Calculated properties

Compound & Symmetry & Case & Method & Remark & Result & measured \\
\hline
HfRa$_2$Se$_2$S$_2$ & I4/mmm, No. 139 & - & r2SCAN + spin-orbit coupling & - & r2SCAN gap with the coupling 0.93 eV & - \\
Sc2S3 & Fddd & +1.2% biaxial strain in the (001) plane & r2SCAN & - & calculated smallest direct gap 1.418 eV & unstrained Sc2S3 (Fddd): band gap 2.78 eV \\
Ag$_2$Pd$_6$B & Fm$\bar{3}$m, No. 225 & - & r2SCAN & metallic, and in good metals electrons carry most of the heat & electronic thermal conductivity by Wiedemann Franz at 300 K 250 W/(m K); bulk over shear modulus 3.73; longitudinal sound speed 4.44 km/s; transverse sound speed 1.97 km/s; mean sound speed 2.22 km/s; Debye temperature 270 K; minimum lattice thermal conductivity 0.78 W/(m K) & - \\
La4GeAsSe2 & P2/m & - & HSE06 & - & density of states within about 0.2 eV of the Fermi level 0.214 states/eV per atom & - \\
Bi3Sb2 & Cm & - & r2SCAN+rVV10 & - & bulk modulus 36 GPa & - \\
Ce$_2$PbCl$_2$ & P$\bar{3}$m1, No. 164 & - & r2SCAN+rVV10 & - & calculated least direct gap 0.68 eV; calculated band gap with spin-orbit coupling 0.48 eV & - \\
Ni$_9$MoSc$_2$ & P4/mmm, No. 123 & - & r2SCAN & - & interband ε2 (0.5 eV) 39; interband ε2 (0.75 eV) 43; interband ε2 (1 eV) 39; interband ε2 (1.25 eV) 45; interband ε2 (1.5 eV) 52; interband ε2 (2 eV) 41 & - \\
B$_4$BiAsSb$_2$ & Amm2, No. 38 & - & HLE17 & - & median energy of the optical transitions 4.663 eV & - \\
ZrIn$_4$S$_8$ & R3m, No. 160 & - & r2SCAN+rVV10 & - & shear modulus 24 GPa; Young's modulus 63 GPa & - \\
Al$_4$Au$_2$Hf$_3$ & C2/m, No. 12 & - & r2SCAN & - & resistivity times mean free path along worst axis 27.0 ×10⁻¹⁶ Ω m² & - \\
Sc$_3$CSb & Cmcm, No. 63 & - & r2SCAN & - & electrons per atom (filled shells, Sc 3d) 1.8; band centre from the Fermi level (filled shells, Sc 3d) -1.95 eV; electrons per atom (filled shells, C 2p) 3.5; band centre from the Fermi level (filled shells, C 2p) -2.44 eV; electrons per atom (filled shells, Sb 5s) 1.6; band centre from the Fermi level (filled shells, Sb 5s) -9.96 eV & - \\
WGdO$_4$Cl & C2/m, No. 12 & - & r2SCAN & - & formation energy -2.8 eV per atom & - \\